Calculated properties

formula, functional, remark, result
melt-quenched amorphous Bi0.25Ga0.15Al0.11Te0.49Ox, r2SCAN+rVV10, a learned potential made the glass, ρ 6.023 g/cm3; elastic modulus 48.859 GPa; average cation CN 4.447; avg. bond length 2.044 Å; energy of formation from the elements -1.491 eV atom⁻¹
monoclinic Na4P4O12·4H2O, r²SCAN, -, number of electrons in occupied 1s states per H atom 0.4; normalized first moment of the occupied H 1s projected density of states about the VBM -5.95 eV; number of electrons in occupied 3p states per P atom 1.2; normalized first moment of the occupied P 3p projected density of states about the VBM -5.11 eV; number of electrons in occupied 2p states per O atom 5.0; normalized first moment of the occupied O 2p projected density of states about the VBM -2.43 eV